Simulation summary

* cubic Co₂GaGe (Fm3̄m): WC net moment per formula unit 1.18 μB
* cubic TaFeSn (F4̄3m): r2SCAN magnetic moment per formula unit 1.00 μB
* Lu3RuRhIn4 (P-6): r2SCAN total spin moment 0.00 μB/formula unit
* monoclinic RhZn₃As₃ (P2₁/m): r2SCAN+rVV10 (remark: the magnetic order is undecided) net moment 0.00 μB/formula unit
* orthorhombic VO₂ (Fmm2): SOGGA (remark: another spin order may be lower) total magnetic moment 0.58 μB/formula unit
* tetragonal Y₂Zn₂Se₅ (I4/mmm): r2SCAN+rVV10 magnetic moment per formula unit 0.00 μB
* monoclinic Ni₈In₃GaN₂ (P2₁/m): r2SCAN net moment 0.00 μB/formula unit
* orthorhombic Sr₃GeO (Pnma): HSE06 magnetic moment 0.00 μB per formula unit
* TaZn (P4/nmm): r2SCAN total magnetic moment 0.00 μB per formula unit
* trigonal Hf₆CN₂ (P3̄1m): r2SCAN magnetic moment 0.00 μB/formula unit
* tetragonal AcRu₂Ge₂ (I4/mmm): r2SCAN magnetic moment per formula unit 0.00 μB
* orthorhombic EuAu₂ (Imma): r2SCAN total magnetic moment 7.04 μB/formula unit
* Ta3Ir4Ga (C2/m): r2SCAN total magnetic moment 0.00 μB per formula unit
* tetragonal LaGdV₂O₆ (P4/mmm): PBEsol+U (remark: not the ground state; doubtful) magnetic moment per formula unit 9.33 μB
* CsLu5Se8 (C2/m): r2SCAN+rVV10 magnetic moment 0.00 μB/formula unit
* tetragonal BaMgSi (P4/nmm): r2SCAN+rVV10 magnetic moment 0.00 μB per formula unit